PtTa3N [P21/m] was studied in r2SCAN, where its CIELAB lightness equals 76, its CIELAB red-green coordinate a* equals 2, its colour coordinate b* equals -1 and its CIELAB chroma C* equals 3. Within r2SCAN, Zn6Zr2Y [P6/mmm] is found to have a CIELAB lightness of 74, a CIELAB red-green coordinate a* of 1, a colour coordinate b* of 9 and a CIELAB chroma C* of 9. Within r2SCAN, AuPt3Ni2 [P4/mmm] is found to have a CIELAB lightness of 85, a CIELAB red-green coordinate a* of 0.00, a colour coordinate b* of 2 and a CIELAB chroma C* of 2. Within r2SCAN, Bi2Au6Sr [Immm] is found to have a CIELAB lightness of 81, a CIELAB red-green coordinate a* of -1, a colour coordinate b* of 0.00 and a CIELAB chroma C* of 1. Within r2SCAN, ZrOsSi [Pnma] is found to have a CIELAB lightness of 75, a CIELAB red-green coordinate a* of 1, a colour coordinate b* of 1 and a CIELAB chroma C* of 1. Within r2SCAN, Au5Ag [P4/mmm] is found to have a CIELAB lightness of 86, a CIELAB red-green coordinate a* of 17, a colour coordinate b* of 27 and a CIELAB chroma C* of 32. Hf3SiC [Cmcm] was studied in r2SCAN, where its CIELAB lightness equals 71, its CIELAB red-green coordinate a* equals 1, its colour coordinate b* equals -1 and its CIELAB chroma C* equals 1. Within r2SCAN, ZnTi2Zr [P4/mmm] is found to have a CIELAB lightness of 80, a CIELAB red-green coordinate a* of 1, a colour coordinate b* of 2 and a CIELAB chroma C* of 3. ScRh2Ga [P4/mmm] was studied in r2SCAN, where its CIELAB lightness equals 76, its CIELAB red-green coordinate a* equals 3, its colour coordinate b* equals -3 and its CIELAB chroma C* equals 4. CaRu2GeSi [I4mm] was studied in r2SCAN, where its CIELAB lightness equals 73, its CIELAB red-green coordinate a* equals -1, its colour coordinate b* equals 7 and its CIELAB chroma C* equals 7. Within r2SCAN, MoCr5Si2 [P-4m2] is found to have a CIELAB lightness of 82, a CIELAB red-green coordinate a* of 1, a colour coordinate b* of 1 and a CIELAB chroma C* of 1. Within r2SCAN, RhY4S3 [Cmmm] is found to have a CIELAB lightness of 65, a CIELAB red-green coordinate a* of -8, a colour coordinate b* of -3 and a CIELAB chroma C* of 9. Within r2SCAN+rVV10, Ni2NbTe3 [P21/m] is found to have a CIELAB lightness of 72, a CIELAB red-green coordinate a* of -1, a colour coordinate b* of -1 and a CIELAB chroma C* of 1. Within r2SCAN, MgAg8Sn2 [C2/m] is found to have a CIELAB lightness of 90, a CIELAB red-green coordinate a* of -1, a colour coordinate b* of 1 and a CIELAB chroma C* of 1. Within r2SCAN, Al2CuIr2CrZr2 [P-4m2] is found to have a CIELAB lightness of 74, a CIELAB red-green coordinate a* of 0.00, a colour coordinate b* of 2 and a CIELAB chroma C* of 2. Within r2SCAN, Al3Mo4 [I4/mmm] is found to have a CIELAB lightness of 76, a CIELAB red-green coordinate a* of 3, a colour coordinate b* of -4 and a CIELAB chroma C* of 5. Fe2P-type dipalladium silicide was studied in r2SCAN, where its CIELAB lightness equals 77, its CIELAB red-green coordinate a* equals 0.00, its colour coordinate b* equals -5 and its CIELAB chroma C* equals 5. Pd3Ca2P4 [I4/mmm] was studied in r2SCAN, where its CIELAB lightness equals 80, its CIELAB red-green coordinate a* equals 2, its colour coordinate b* equals 15 and its CIELAB chroma C* equals 15. CuNiMgY [F-43m] was studied in r2SCAN, where its CIELAB lightness equals 84, its CIELAB red-green coordinate a* equals -10, its colour coordinate b* equals 19 and its CIELAB chroma C* equals 22. Within r2SCAN+rVV10, Bi3Ba [Cmcm] is found to have a CIELAB lightness of 82, a CIELAB red-green coordinate a* of 0.00, a colour coordinate b* of 12 and a CIELAB chroma C* of 12. Within r2SCAN, ScCuKS3 [P21/m] is found to have a CIELAB lightness of 45, a CIELAB red-green coordinate a* of 7, a colour coordinate b* of -10 and a CIELAB chroma C* of 12. Within r2SCAN, MoTi3N4 [Pm-3m] is found to have a CIELAB lightness of 89, a CIELAB red-green coordinate a* of -4, a colour coordinate b* of 24 and a CIELAB chroma C* of 24. ZnVZr2N [P4/mmm] was studied in r2SCAN, where its CIELAB lightness equals 79, its CIELAB red-green coordinate a* equals 0.00, its colour coordinate b* equals 0.00 and its CIELAB chroma C* equals 0.00. Within r2SCAN, AuSr2 [Cmc21] is found to have a CIELAB lightness of 85, a CIELAB red-green coordinate a* of -3, a colour coordinate b* of 8 and a CIELAB chroma C* of 9. GaZn11Sc [C2/m] was studied in r2SCAN, where its CIELAB lightness equals 86, its CIELAB red-green coordinate a* equals -1, its colour coordinate b* equals -1 and its CIELAB chroma C* equals 2. Within r2SCAN, InAg3Mg4 [P4/mmm] is found to have a CIELAB lightness of 93, a CIELAB red-green coordinate a* of 1, a colour coordinate b* of -1 and a CIELAB chroma C* of 1. Within r2SCAN, Al4V2Hf [I4/mmm] is found to have a CIELAB lightness of 78, a CIELAB red-green coordinate a* of -4, a colour coordinate b* of 5 and a CIELAB chroma C* of 7. Within r2SCAN, Ca5Ge4 [C2/m] is found to have a CIELAB lightness of 74, a CIELAB red-green coordinate a* of -4, a colour coordinate b* of -1 and a CIELAB chroma C* of 4. Mg2Al [C2/m] was studied in r2SCAN, where its CIELAB lightness equals 96, its CIELAB red-green coordinate a* equals 0.00, its colour coordinate b* equals 0.00 and its CIELAB chroma C* equals 0.00. RuPtZnAl [F-43m] was studied in r2SCAN, where its CIELAB lightness equals 75, its CIELAB red-green coordinate a* equals 0.00, its colour coordinate b* equals 2 and its CIELAB chroma C* equals 2. Within r2SCAN, Zn11Gd3 [Immm] is found to have a CIELAB lightness of 81, a CIELAB red-green coordinate a* of -1, a colour coordinate b* of 2 and a CIELAB chroma C* of 3. Within r2SCAN, InAg4Y5 [P4/mmm] is found to have a CIELAB lightness of 73, a CIELAB red-green coordinate a* of 4, a colour coordinate b* of 7 and a CIELAB chroma C* of 8.